{"compound": "tetragonal MgAs₂", "space_group": "I4₁22", "method": "strained cells' levels (r²SCAN, without spin-orbit coupling)", "electrons' deformation potential [eV]": 1.7}
{"compound": "rhombohedral GaGe₂SbTe₆", "space_group": "R3", "system": "temperature: 600, bands: hse06, carriers: electrons, doping: 19", "method": "strained cells' levels (r²SCAN, without spin-orbit coupling)", "electrons' deformation potential [eV]": 0.5}
{"compound": "tetragonal BaLa₂ZnTe₅", "space_group": "I4/mcm", "system": "temperature: 900, bands: hse06, carriers: electrons, doping: 19", "method": "strained cells' levels (r²SCAN, without spin-orbit coupling)", "electrons' deformation potential [eV]": 2.1}
{"compound": "hexagonal GaTe", "space_group": "P63/mmc", "method": "strained cells' levels (r²SCAN, without spin-orbit coupling)", "electrons' deformation potential [eV]": 2.6}
{"compound": "monoclinic GeSiO₄", "space_group": "P2/c", "system": "temperature: 300, bands: hse06, carriers: electrons, doping: 19", "method": "strained cells' levels (r²SCAN, without spin-orbit coupling)", "electrons' deformation potential [eV]": 14.9}
{"compound": "monoclinic Ag₃Cu₈AuO₆", "space_group": "C2/m", "system": "temperature: 600, bands: hse06, carriers: electrons, doping: 19", "method": "strained cells' levels (r²SCAN, without spin-orbit coupling)", "electrons' deformation potential [eV]": 4.2}